DFT results

r2SCAN shifted to the HSE06 gap+SOC predicts that lithium lead gallium bromide (LiPb₂GaBr₆) (#146) has a refractive index at 589 nm (across c) of 2.41 and a refractive index at 589 nm (along c) of 2.39.